Computed values

Task: estimate the r2SCAN+rVV10 result for B1 Be2 F3 H4 in P2$_{1}$.
Answer: total magnetic moment 0.00 μB per formula unit

Q: What does r²SCAN give for Na3 O6 Sb1 Zn2 in C2/m?
A: The total magnetic moment is 0.00 μB per formula unit.

Task: estimate the PBEsol result for Tl2FeFCl3 in Immm (remark: not the ground state).
Answer: total magnetic moment 4.00 μB per formula unit

Task: estimate the r2SCAN+rVV10 result for F3 N1 Sr1 Ti1 in Cmc2$_{1}$.
Answer: total magnetic moment 0.00 μB per formula unit